{"compound": "PbFCl-type SrClF", "method": "AM05", "conventional cell volume (Z = 2) [Å³]": 118.3}
{"compound": "Ag-Zn-Al compound Ag2Zn5Al", "space_group": "Pbam", "method": "r2SCAN", "conventional cell volume [Å³]": 242.3, "number of atoms in the cell": 16}
{"compound": "Na2AgPoF", "space_group": "P4/mmm", "method": "LDA", "conventional cell volume [Å³]": 97.18, "number of formula units Z": 1}
{"compound": "3R-CaGe2", "space_group": "R-3m", "method": "r2SCAN", "conventional cell volume (hexagonal axes) [Å³]": 215.0, "number of atoms in the cell": 9}
{"compound": "Am-Ir-In compound AmIrIn", "space_group": "P-62m", "method": "r2SCAN", "conventional cell volume (9 atoms) [Å³]": 197.3}
{"compound": "scandium aluminum nitride (Sc6AlN7)", "space_group": "R-3m", "method": "PET-OMAD-S+D3(BJ) (machine-learned potential)", "conventional cell volume (hexagonal axes) [Å³]": 439.2, "number of atoms in the cell": 42, "volume per atom [Å³]": 10.46}
{"compound": "hafnium bismuth antimonide (Hf4Bi3Sb5)", "space_group": "Fmm2", "method": "OFR2", "conventional cell volume [Å³]": 1181, "number of formula units Z": 4}
{"compound": "potassium silver bromide (K3AgBr2)", "space_group": "I4/mmm", "method": "MS0", "conventional cell volume [Å³]": 462.6, "number of formula units Z": 2}
{"compound": "lead zirconium titanium oxide (Pb2ZrTiO6)", "space_group": "Amm2", "method": "r2SCAN", "conventional cell volume (20 atoms) [Å³]": 276.2}
{"compound": "Pb4CGe3", "space_group": "P3m1", "method": "HISS", "conventional cell volume (Z = 1) [Å³]": 217.4}
{"compound": "thallium calcium chloride (TlCaCl3)", "space_group": "Cmcm", "method": "r2SCAN+rVV10", "conventional cell volume [Å³]": 551.6, "number of formula units Z": 4}
{"compound": "cesium scandium sulfide (CsScS2)", "space_group": "R-3m", "method": "r2SCAN", "conventional cell volume (hexagonal axes, 12 atoms) [Å³]": 311.2}
{"compound": "CuGaIBr3", "space_group": "Cm", "method": "PBE+D3(BJ)", "conventional cell volume [Å³]": 320.4, "number of formula units Z": 2}
{"compound": "TaNb3As2P2", "space_group": "Cm", "method": "MACE-MPA-0 (machine-learned potential)", "conventional cell volume [Å³]": 263.4, "number of formula units Z": 2, "volume per atom [Å³]": 16.46}
{"compound": "niobium cobalt germanide (Nb5Co4Ge)", "space_group": "R3m", "method": "r2SCAN", "conventional cell volume (hexagonal axes, Z = 3) [Å³]": 444.9}
{"compound": "N2O", "space_group": "Pnma", "method": "PET-MAD-S 1.6+D3(BJ) (machine-learned potential)", "conventional cell volume [Å³]": 186.7, "number of atoms in the cell": 12, "volume per atom [Å³]": 15.56}
{"compound": "KAg2Br3", "space_group": "Pmmn", "method": "r2SCAN+rVV10", "conventional cell volume (12 atoms) [Å³]": 336.2}
{"compound": "Ca3Ag3As2Sb", "space_group": "P-62m", "method": "r2SCAN", "conventional cell volume [Å³]": 202.0, "number of formula units Z": 1, "volume per atom [Å³]": 22.45}
{"compound": "barium lanthanum niobium oxide (Ba2LaNbO6)", "space_group": "C2/m", "method": "r2SCAN", "conventional cell volume [Å³]": 323.8, "number of formula units Z": 2}
{"compound": "scandium aluminum gallium oxide (Sc2AlGaO6)", "space_group": "R3", "method": "PBEsol", "conventional cell volume (hexagonal axes, 30 atoms) [Å³]": 306.1}
{"compound": "Lu-Ni-Ga compound LuNiGa4", "space_group": "Cmcm", "method": "PBEsol", "conventional cell volume [Å³]": 385.7, "number of atoms in the cell": 24}
{"compound": "Sc6TeO12", "space_group": "R-3", "method": "SevenNet-0 (machine-learned potential)", "conventional cell volume (hexagonal axes) [Å³]": 664.2, "number of formula units Z": 3, "volume per atom [Å³]": 11.65}
{"compound": "cesium aluminum fluoride (CsAlF4)", "space_group": "I4_1/a", "method": "r2SCAN", "conventional cell volume (Z = 4) [Å³]": 475.7, "volume per atom [Å³]": 19.82}
{"compound": "copper indium antimonide (Cu8In2Sb)", "space_group": "C2/m", "method": "SevenNet-0 (machine-learned potential)", "remark": "doubtful", "conventional cell volume [Å³]": 333.2, "number of formula units Z": 2}